Simulation summary

YCu3AlTc3O12 [R-3] was studied in r2SCAN+U, where its total magnetic moment per formula unit equals 6.0 μB.
CsTiBr4 [Cmcm] was studied in r2SCAN+U+rVV10, where its net moment equals 0.00 μB/formula unit.
Within r2SCAN, MoNi [P2<sub>1</sub>/m] is found to have a net magnetic moment per f.u. of 0.00 Bohr magnetons.
Within PBEsol+U, SmMn<sub>2</sub>Ge<sub>2</sub> [I4/mmm] (remark: other calculations of this phase find no net moment) is found to have a net moment of 9.08 μB/formula unit.
Within r2SCAN+rVV10, delafossite CuBO<sub>2</sub> is found to have a magnetic moment of 0.00 μB/formula unit.
La2CrAl3 [R-3m] was studied in r2SCAN, where its M<sub>tot</sub> equals 0.00 μB per formula unit.
Within r2SCAN+U+rVV10, V2OCl4 [P42/m] is found to have a total magnetic moment of 4.00 μB per formula unit.
CsCl-type ScZn was studied in r2SCAN+rVV10, where its total magnetic moment equals 0.00 μB/formula unit.
Within r2SCAN, post-perovskite MgGeO<sub>3</sub> [Cmcm] is found to have a magnetic moment of 0.00 μB per formula unit.
SbCoNi2O6 [R3] was studied in r2SCAN, where its net moment equals 0.00 μB/formula unit.
Na<sub>4</sub>Cu<sub>3</sub>FeF<sub>12</sub> [Amm2] was studied in r2SCAN (remark: another spin order may be lower), where its total magnetic moment equals 3.94 μB/formula unit.
Within r2SCAN+U, LiGdW2O8 [P2/c] is found to have a total magnetic moment per formula unit of 0.00 μB.
Within AM05, IrSi<sub>3</sub> [P6<sub>3</sub>mc] is found to have a magnetic moment of 0.00 μB per formula unit.
monoclinic ReO<sub>2</sub> was studied in PBE, where its total spin moment per formula unit equals 0.00 μB.
Ir2HfAl [I4/mmm] was studied in r2SCAN, where its net magnetic moment per f.u. equals 0.00 Bohr magnetons.
Within r2SCAN+D4, Sc<sub>6</sub>NbTe<sub>7</sub>I<sub>7</sub> [P321] is found to have a magnetic moment of 0.00 μB per formula unit.